Simulation summary

Ti2Co3RhIn2 (Pn-3m), double counting: fixed, bands: r2scan, kelvin: 600 by r2SCAN+DMFT at 600 K with a fixed double counting => magnetic-ion contribution to the states at the poorer edge of the DMFT gap (0 if there is no gap or a wide band sets it) 0.00 %, electronic heat capacity coefficient by DMFT 44.8 mJ/(mol K²)
Hg2Ni2OF6 (Fd-3m) by r2SCAN+U => Cv(50 K) 54 J/(mol K), Cv(100 K) 123 J/(mol K), Cv(200 K) 205 J/(mol K), Cv(298 K) 236 J/(mol K), Cv(600 K) 264 J/(mol K), Cv(1000 K) 271 J/(mol K)
Y2Pd2In3 (C2/m) by r²SCAN => energy above the ground-state hull 69 meV/atom, atomisation energy per atom 4.14 eV per atom, D(EF) 0.59 per eV per atom, bare electronic specific heat coefficient γ 9.73 mJ/(mol K²), D_calc 7.87 g/cm3
PdSnSe (P213) by r²SCAN => energy above the ground-state hull 10 meV/atom, atomisation energy per atom 3.81 eV per atom, D(EF) 0.12 per eV per atom, bare electronic specific heat coefficient γ 0.84 mJ/(mol K²), D_calc 7.96 g/cm3, formation energy E_f calculated with spin–orbit coupling (SOC) -0.506 eV per atom
YbPt2Si2 (I4/mmm) by r²SCAN => energy above the ground-state hull 60 meV/atom, atomisation energy per atom 5.57 eV per atom, D(EF) 0.79 per eV per atom, bare electronic specific heat coefficient γ 9.25 mJ/(mol K²), D_calc 12.04 g/cm3, formation energy E_f calculated with spin–orbit coupling (SOC) -1.014 eV per atom
Sc6Ni2Al (Immm) by r²SCAN => energy above the ground-state hull 0.0 meV/atom, atomisation energy per atom 4.48 eV per atom, D(EF) 0.79 per eV per atom, bare electronic specific heat coefficient γ 16.83 mJ/(mol K²), D_calc 3.85 g/cm3
Bi6O8S (R-3) by r²SCAN => vib. entropy (50 K) 81 J/(mol K), vib. entropy (100 K) 184 J/(mol K), vib. entropy (200 K) 348 J/(mol K), vib. entropy (298 K) 468 J/(mol K), vib. entropy (600 K) 706 J/(mol K), vib. entropy (1000 K) 892 J/(mol K)
delafossite YbAgO2 by r²SCAN => vib. entropy (50 K) 18.0 J/(mol K), vib. entropy (100 K) 42.8 J/(mol K), vib. entropy (200 K) 82.8 J/(mol K), vib. entropy (298 K) 113.6 J/(mol K), vib. entropy (600 K) 176.8 J/(mol K), vib. entropy (1000 K) 226.4 J/(mol K)
ScB2C (Pbam) by r²SCAN => energy above the ground-state hull 19 meV/atom, atomisation energy per atom 6.66 eV per atom, D(EF) 0.20 per eV per atom, bare electronic specific heat coefficient γ 1.88 mJ/(mol K²), D_calc 3.51 g/cm3
V6MoMn5 (Immm) by r²SCAN => energy above the ground-state hull 15 meV/atom, atomisation energy per atom 4.34 eV per atom, D(EF) 0.48 per eV per atom, bare electronic specific heat coefficient γ 13.6 mJ/(mol K²), D_calc 7.00 g/cm3
V2Zn3HgGa2 (Fmmm) by PBEsol+DMFT => γ 12.280 mJ/(mol K²)
A15 Mo3Ge by r²SCAN => energy above the ground-state hull 0.0 meV/atom, atomisation energy per atom 5.35 eV per atom, D(EF) 0.46 per eV per atom, bare electronic specific heat coefficient γ 4.32 mJ/(mol K²), D_calc 9.96 g/cm3 [experimental value: density 9.7 g/cm³ (cubic)]
BaVO3 (R-3m) by PBEsol+DMFT => γ 8.850 mJ/(mol K²)
LaAu6Ga4 (P-6m2) by r²SCAN => energy above the ground-state hull 9 meV/atom, atomisation energy per atom 3.69 eV per atom, D(EF) 0.35 per eV per atom, bare electronic specific heat coefficient γ 9.1 mJ/(mol K²), D_calc 12.92 g/cm3, formation energy E_f calculated with spin–orbit coupling (SOC) -0.449 eV per atom
Mn6GeSi (P4/mmm) by r²SCAN => energy above the ground-state hull 37 meV/atom, atomisation energy per atom 3.67 eV per atom, D(EF) 0.49 per eV per atom, bare electronic specific heat coefficient γ 9.20 mJ/(mol K²), D_calc 6.74 g/cm3
Mo3NiB3 (Cmcm) by r²SCAN => energy above the ground-state hull 0.0 meV/atom, atomisation energy per atom 6.24 eV per atom, D(EF) 0.35 per eV per atom, bare electronic specific heat coefficient γ 5.74 mJ/(mol K²), D_calc 8.78 g/cm3
Zr2RhGa3 (Cm) by r²SCAN => energy above the ground-state hull 61 meV/atom, atomisation energy per atom 4.95 eV per atom, D(EF) 0.59 per eV per atom, bare electronic specific heat coefficient γ 8.28 mJ/(mol K²), D_calc 7.92 g/cm3
Sc6SiS4 (Cmcm) by r²SCAN => energy above the ground-state hull 18 meV/atom, atomisation energy per atom 5.42 eV per atom, D(EF) 0.55 per eV per atom, bare electronic specific heat coefficient γ 14.3 mJ/(mol K²), D_calc 3.45 g/cm3
Nb2C (P-3m1) by PBEsol+DMFT => γ 2.889 mJ/(mol K²) [experimental value: NbC0.5 (alloy, orthorhombic): Sommerfeld coefficient 0.839 mJ/(mol K²)]
Zr6WTe2 (P-62m) by r²SCAN => energy above the ground-state hull 83 meV/atom, atomisation energy per atom 5.63 eV per atom, D(EF) 0.72 per eV per atom, bare electronic specific heat coefficient γ 15.21 mJ/(mol K²), D_calc 8.24 g/cm3, formation energy E_f calculated with spin–orbit coupling (SOC) -0.439 eV per atom
AlSb (F-43m) by r2SCAN+rVV10 => Cv(50 K) 15.0 J/(mol K), Cv(100 K) 27.4 J/(mol K), Cv(200 K) 40.8 J/(mol K), Cv(298 K) 45.4 J/(mol K), Cv(600 K) 48.6 J/(mol K), Cv(1000 K) 49.4 J/(mol K) [experimental value: heat capacity 11.07 cal/(mol K) (298 K)]
MgBe2P2 (P-3m1) by PET-OMAD-S (machine-learned potential) => lowest optical-branch frequency at the BZ center (negative for an imaginary mode) 192.2 cm⁻¹, direction-averaged CLTE at 300 K 7.979 10⁻⁶/K, CTE perpendicular to c at 300 K 12.37 10⁻⁶/K, c-axis coefficient of thermal expansion (CTE) at 300 K -0.806 10⁻⁶/K, thermodynamic Grüneisen parameter γth at 300 K 0.928, Cp at 300 K 100.25 J/(mol K)
Y4Ir4Ga (C2/m) by r²SCAN => energy above the ground-state hull 10 meV/atom, atomisation energy per atom 6.21 eV per atom, D(EF) 0.52 per eV per atom, bare electronic specific heat coefficient γ 10.98 mJ/(mol K²), D_calc 10.52 g/cm3, formation energy E_f calculated with spin–orbit coupling (SOC) -0.884 eV per atom
Ni2Al3 (I4/mmm), -1.2% [100] uniaxial strain by PBEsol+DMFT => γ 3.110 mJ/(mol K²)
AgAl3Sb2Te2 (P-4m2), element: Ag by r2SCAN+rVV10, harmonic => r2SCAN ratio of the top to the bottom of the first phonon gap (1 if gapless) 1.7, E_ZPE (r2SCAN) 31.8 meV/atom, lattice vibrational entropy (r2SCAN, T = 298 K) 296.0 J/(mol K), average vibrational frequency of Ag (r2SCAN) 81 cm⁻¹, average force constant of the Ag atoms from the r2SCAN meta-GGA 55 N/m, RMS displacement of Ag along one axis at 0 K (r2SCAN) 0.0531 angstrom
In2Sn2S3 (C2/c) by r2SCAN+rVV10 => energy above the ground-state hull 131 meV/atom, atomisation energy per atom 3.50 eV per atom, D(EF) 0.03 per eV per atom, bare electronic specific heat coefficient γ 0.49 mJ/(mol K²), D_calc 5.35 g/cm3, formation energy E_f calculated with spin–orbit coupling (SOC) -0.429 eV per atom
Ho2FeGa8 (P4/mmm) by r²SCAN => energy above the ground-state hull 13 meV/atom, D(EF) 0.32 per eV per atom, bare electronic specific heat coefficient γ 8.4 mJ/(mol K²), D_calc 8.04 g/cm3, net moment of the non-4f electrons 0.00 μB per formula unit
K2CoF4 (C2/m) by r2SCAN+U => Cv(50 K) 41.3 J/(mol K), Cv(100 K) 96.6 J/(mol K), Cv(200 K) 142.8 J/(mol K), Cv(298 K) 158.2 J/(mol K), Cv(600 K) 170.1 J/(mol K), Cv(1000 K) 172.9 J/(mol K)
Li6Ce4F19 (I23) by r2SCAN+U => energy above the ground-state hull 3 meV/atom, D(EF) 0.61 per eV per atom, bare electronic specific heat coefficient γ 41.5 mJ/(mol K²), D_calc 4.98 g/cm3
WMoTe2Se2 (P-6m2) by r2SCAN+rVV10 => Cv(50 K) 39.6 J/(mol K), Cv(100 K) 91.2 J/(mol K), Cv(200 K) 129.6 J/(mol K), Cv(298 K) 140.4 J/(mol K), Cv(600 K) 147.0 J/(mol K), Cv(1000 K) 148.8 J/(mol K)
Ta3Rh4In (Pmma) by r²SCAN => energy above the ground-state hull 69 meV/atom, atomisation energy per atom 6.47 eV per atom, D(EF) 0.63 per eV per atom, bare electronic specific heat coefficient γ 11.92 mJ/(mol K²), D_calc 14 g/cm3, formation energy E_f calculated with spin–orbit coupling (SOC) -0.473 eV per atom
PdIn8Sn2 (C2/m) by r²SCAN => atomisation energy per atom 2.79 eV per atom, D(EF) 0.39 per eV per atom, bare electronic specific heat coefficient γ 10.1 mJ/(mol K²), D_calc 7.34 g/cm3, formation energy E_f calculated with spin–orbit coupling (SOC) -0.084 eV per atom